Q: What does r²SCAN+SOC give for a neutral Sb vacancy in Hf3Pd4Bi2Sb2 (Fmm2) (33-atom cell, from the pure elements) (remark: doubtful: it includes the strain energy of another functional's geometry)?
A: The formation enthalpy is 4.27 eV.